Al1 As3 Ga3 Sb1 (space group R3m) / DFT-PBE / volume of the unit cell (hexagonal axes) 608.4 Å³ / number of formula units Z 3
rutile HfO2 (space group P42/mnm) / WC / volume of the conventional unit cell 75.30 Å³ / number of atoms in the cell 6
ScNi4Au (space group F-43m) / r²SCAN+SOC / cell volume V 307.4 Å³ / number of formula units Z 4
Cu1 Ni5 (space group P-6m2) / SevenNet-0 (machine-learned potential) / conventional cell volume (6 atoms) 65.53 Å³
MgGeBi2 (space group P-4m2) / r²SCAN+rVV10 / unit cell volume 451.7 Å³ / number of atoms in the cell 16
Sr2LaO3F (space group P4/nmm) / DFT-r2SCAN / unit cell volume 269.8 Å³ / number of formula units Z 2 / volume per atom 19.27 Å³
In2 O8 Sb1 W1 (space group Cmmm) / DFT-PBEsol / cell volume V 298.4 Å³ / number of atoms in the cell 24
Cs16Ag7In8GaCl48 (space group Fm-3m) / HSEsol / conventional cell volume 9066 Å³ / number of atoms in the cell 320 / volume per atom 28.33 Å³
Ag2 Ge1 Hg1 S3 Se1 (space group Cm) / DFT (LDA) / unit cell volume (Z = 2) 360.3 Å³
C2 Ti1 Zr1 (space group P4/mmm) / PET-MAD-S 1.6 (machine-learned potential) / cell volume V 47.21 Å³ / number of formula units Z 1
K2CaSn2S4 (space group C2/m) / DFT-r2SCAN / volume of the unit cell 556.2 Å³ / number of atoms in the cell 18
Au1 Na1 Te2 (space group C2/m) / DFT-PBEsol / volume of the conventional unit cell (Z = 2) 250.0 Å³
Pb2Si (space group P3m1) / MS0 / unit cell volume (Z = 2) 199.6 Å³
N2 Sr1 Zr1 (space group R-3m) / PET-OMat-S (machine-learned potential) / unit cell volume (hexagonal axes, Z = 3) 176.9 Å³ / volume per atom 14.74 Å³
ordered Ta0.5Nb0.5C (space group I4_1/amd) / PET-OMAD-S (machine-learned potential) / cell volume 175.8 Å³ / number of atoms in the cell 16
Ge1 Mg2 Se4 (space group Fd-3m) / DFT-r2SCAN / cell volume 1288 Å³ / number of formula units Z 8